With r2SCAN+rVV10, we obtain for Sn4As2Se (R-3m, no. 166) a volume of the unit cell (hexagonal axes, 21 atoms) of 551.5 Å³.
Calculations on La3Ge2N3O4 (Immm) with RPBE yield a unit cell volume (Z = 2) of 325.3 Å³ and a volume per atom of 13.55 Å³.
With PET-OMat-S (machine-learned potential), we obtain for Sn2BiInSe2S3 (Cm, no. 8) a volume of the unit cell (18 atoms) of 503.4 Å³.
Calculations on Hg2Ge2Sb3As (C2) with DFT (LDA) yield a conventional cell volume (16 atoms) of 469.2 Å³.
With SevenNet-0 (machine-learned potential), we obtain for InGa2AlO6 (R3, no. 146) a unit cell volume (hexagonal axes, 30 atoms) of 312.1 Å³.
With PET-OMAD-S (machine-learned potential), we obtain for W4Ti (R-3m, no. 166) a unit-cell volume (hexagonal axes) of 234.1 Å³, a number of formula units Z of 3 and a volume per atom of 15.61 Å³.
With MACE-MPA-0 (machine-learned potential), we obtain for PdPt2Al (P4/mmm, no. 123) a unit cell volume of 60.26 Å³, a number of formula units Z of 1 and a volume per atom of 15.07 Å³.
With HSE06+D3, we obtain for SrYScTe4 (P2/m) a unit cell volume (Z = 1) of 226.3 Å³ and a volume per atom of 32.33 Å³.
With PET-MAD-S 1.6 (machine-learned potential), we obtain for Ca4ZnO5 (I4/m, no. 87) a conventional cell volume of 259.0 Å³, a number of formula units Z of 2 and a volume per atom of 12.95 Å³.
Calculations on LiPd (P-6m2, no. 187) with DFT-PBE yield a unit cell volume (2 atoms) of 28.16 Å³ and a volume per atom of 14.08 Å³.
With DFT-r2SCAN, we obtain for CoSbSe (P2/m, no. 10) a unit cell volume (Z = 2) of 113.2 Å³ and a volume per atom of 18.87 Å³.
With DFT-r2SCAN, we obtain for Mn4CoGaN2 (P-6m2, no. 187) a unit cell volume (8 atoms) of 91.28 Å³ and a volume per atom of 11.41 Å³.
Calculations on Au6Ag5Sn (C2/m, no. 12) with SevenNet-l3i5 (machine-learned potential) yield a volume of the conventional unit cell (24 atoms) of 443.8 Å³.
With MACE-MPA-0 (machine-learned potential), we obtain for AlGaAs2 (Cm) a volume of the unit cell of 564.4 Å³ and a number of formula units Z of 6.
With r2SCAN+rVV10, we obtain for Y7ScO12 (C2/c, no. 15) a volume of the conventional unit cell (Z = 4) of 1154 Å³.
With r2SCAN+rVV10, we obtain for CuCoCr2Te6 (Cm, no. 8) a volume of the conventional unit cell (Z = 2) of 493.6 Å³.